DFT results

r²SCAN+rVV10 predicts that CrPS4 [P-1] has an entropy of lattice vibrations at 50 K of 13.8 J/(mol K), an entropy of lattice vibrations at 100 K of 42.6 J/(mol K), an entropy of lattice vibrations at 200 K of 102.0 J/(mol K), an entropy of lattice vibrations at 298 K of 148.8 J/(mol K), an entropy of lattice vibrations at 600 K of 243.6 J/(mol K) and an entropy of lattice vibrations at 1000 K of 317.4 J/(mol K).

DFT-r2SCAN predicts that Ba3 O9 Sb2 Sc1 [P-3m1] has a formation energy relative to the convex hull of 60 meV/atom, a cohesion energy of 5.39 eV/atom, a DOS(EF) of 0.11 per eV per atom, a γ_bare of 3.9 mJ/(mol K²), a mass density of 6.51 g cm⁻³ and a formation energy per atom including spin-orbit coupling of -2.660 eV/atom.

r²SCAN+rVV10 predicts that amorphous In11Ag7Se52Te30 (remark: a learned potential made the glass) has a lattice vibrational entropy at room temperature of 5.60 k_B per atom and a phonon zero-point energy of 20.5 meV/atom.

r²SCAN+rVV10 gives Ni2TiTe3 [P21/m] a formation energy relative to the convex hull of 3 meV/atom, a cohesion energy of 4.22 eV/atom, a DOS(EF) of 0.65 per eV per atom, a γ_bare of 9.12 mJ/(mol K²), a mass density of 6.72 g cm⁻³ and a formation energy per atom including spin-orbit coupling of -0.508 eV/atom.

DFT-r2SCAN gives MgIr3B4 (magnesium iridium boride) [Cmcm] a formation energy relative to the convex hull of 42 meV/atom, a cohesion energy of 6.31 eV/atom, a DOS(EF) of 0.17 per eV per atom, a γ_bare of 3.12 mJ/(mol K²), a mass density of 12.45 g cm⁻³ and a formation energy per atom including spin-orbit coupling of -0.315 eV/atom.

DFT-r2SCAN predicts that 1T-lithium titanium disulfide (LiTiS2) [P-3m1] has a formation energy relative to the convex hull of 0.0 meV/atom, a cohesion energy of 4.68 eV/atom, a DOS(EF) of 0.31 per eV per atom, a γ_bare of 2.96 mJ/(mol K²) and a mass density of 3.06 g cm⁻³.

PBEsol+DMFT predicts that Mo3 S7 Se1 V1 [P3m1] has a Sommerfeld coefficient of 12.31 mJ/(mol K²).

r²SCAN+rVV10 predicts that B2 H12 Li2 N2 [P212121] has an entropy of lattice vibrations at 50 K of 11 J/(mol K), an entropy of lattice vibrations at 100 K of 43 J/(mol K), an entropy of lattice vibrations at 200 K of 119 J/(mol K), an entropy of lattice vibrations at 298 K of 184 J/(mol K), an entropy of lattice vibrations at 600 K of 344 J/(mol K) and an entropy of lattice vibrations at 1000 K of 502 J/(mol K).

DFT-r2SCAN gives Na2C2O4N8·3H2O [C2] a constant-volume heat capacity at 50 K of 75 J/(mol K), a constant-volume heat capacity at 100 K of 160 J/(mol K), a constant-volume heat capacity at 200 K of 260 J/(mol K), a constant-volume heat capacity at 298 K of 332 J/(mol K), a constant-volume heat capacity at 600 K of 460 J/(mol K) and a constant-volume heat capacity at 1000 K of 530 J/(mol K).

DFT-r2SCAN predicts that S1 Sc6 Te2 [C2/m] has a formation energy relative to the convex hull of 2 meV/atom, a cohesion energy of 4.61 eV/atom, a DOS(EF) of 0.71 per eV per atom, a γ_bare of 15.03 mJ/(mol K²), a mass density of 4.66 g cm⁻³ and a formation energy per atom including spin-orbit coupling of -1.084 eV/atom.

DFT-r2SCAN predicts that Y5IrPd2 intermetallic [Pbam] has a formation energy relative to the convex hull of 38 meV/atom, a cohesion energy of 5.22 eV/atom, a DOS(EF) of 0.74 per eV per atom, a γ_bare of 13.92 mJ/(mol K²), a mass density of 7.05 g cm⁻³ and a formation energy per atom including spin-orbit coupling of -0.718 eV/atom.

r²SCAN+rVV10, harmonic predicts that BaSnS3 (barium tin sulfide) [Pnma] has an upper-to-lower edge frequency ratio of the lowest phonon band gap (r2SCAN, 1 if no gap) of 1.11, a phonon zero-point energy computed with the r2SCAN functional of 33.4 meV/atom and a vibrational contribution to the entropy at 298 K using the r²SCAN functional of 164.5 J/(mol K).

PET-OMAD-S (machine-learned potential) predicts that TiAl3N4 (titanium aluminum nitride) [Pm-3m] has an orientation-averaged linear thermal expansion coefficient αL(300 K) of 10.95 ppm/°C, a Grüneisen coefficient at a temperature of 300 K of 2.640, a Cp (300 K) of 136.32 J/(mol K) and an entropy at 298.15 K of 88.40 J/(mol K).

DFT-r2SCAN gives Ru3Ir intermetallic [Pmmn] a formation energy relative to the convex hull of 0.0 meV/atom, a cohesion energy of 6.56 eV/atom, a DOS(EF) of 0.76 per eV per atom, a γ_bare of 7.16 mJ/(mol K²), a mass density of 15.06 g cm⁻³ and a formation energy per atom including spin-orbit coupling of -0.059 eV/atom.

PBEsol+DMFT gives TiZrW2N4 (titanium zirconium tungsten nitride) [Amm2] a Sommerfeld coefficient of 3.408 mJ/(mol K²).

r²SCAN, harmonic, at constant volume gives CoRhAs (cobalt rhodium arsenide) [Pnma] a harmonic heat capacity CV at 298 K (r2SCAN) of 69.9 J/(mol K).

PBEsol+DMFT predicts that a (111) slab of VRu3 intermetallic (t ≈ 9 Å, outermost Ru atoms replaced with Zn) has a Sommerfeld coefficient of 10.028 mJ/(mol K²).

r²SCAN+rVV10 gives In2 S2 Te2 Zn1 [P1] an entropy of lattice vibrations at 50 K of 44.8 J/(mol K), an entropy of lattice vibrations at 100 K of 108.5 J/(mol K), an entropy of lattice vibrations at 200 K of 203.7 J/(mol K), an entropy of lattice vibrations at 298 K of 268.1 J/(mol K), an entropy of lattice vibrations at 600 K of 385.7 J/(mol K) and an entropy of lattice vibrations at 1000 K of 474.6 J/(mol K).

PBEsol+DMFT gives Cr3Ru intermetallic [Cmcm] a Sommerfeld coefficient of 16.224 mJ/(mol K²).

PBEsol+DMFT gives ReMoSe4 (rhenium molybdenum selenide) [Cmm2] a Sommerfeld coefficient of 6.828 mJ/(mol K²).

DFT-r2SCAN predicts that SrYAu2Ga4 intermetallic [Amm2] has a formation energy relative to the convex hull of 74 meV/atom, a cohesion energy of 3.66 eV/atom, a DOS(EF) of 0.22 per eV per atom, a γ_bare of 4.16 mJ/(mol K²), a mass density of 8.80 g cm⁻³ and a formation energy per atom including spin-orbit coupling of -0.658 eV/atom.

PBEsol+DMFT predicts that heazlewoodite-type trinickel diselenide(0001) surface (Ni3Se2) (d_slab = 14.2 Å) has a Sommerfeld coefficient of 12.890 mJ/(mol K²).

DFT-r2SCAN predicts that chalcopyrite copper gallium diselenide (CuGaSe2) [I-42d] has an entropy of lattice vibrations at 50 K of 18.4 J/(mol K), an entropy of lattice vibrations at 100 K of 52.8 J/(mol K), an entropy of lattice vibrations at 200 K of 107.2 J/(mol K), an entropy of lattice vibrations at 298 K of 144.0 J/(mol K), an entropy of lattice vibrations at 600 K of 211.6 J/(mol K) and an entropy of lattice vibrations at 1000 K of 262.4 J/(mol K).

DFT-r2SCAN predicts that In2Te5 [I4/m] has an orientation-averaged linear thermal expansion coefficient αL(300 K) of 12.47 ppm/°C, a linear thermal expansion coefficient perpendicular to the c axis at room temperature of 13.28 ppm/°C, a linear thermal expansion coefficient parallel to the c axis at room temperature of 10.86 ppm/°C, a Grüneisen coefficient at a temperature of 300 K of 0.533, a Cp (300 K) of 171.71 J/(mol K) and an entropy at 298.15 K of 332.78 J/(mol K).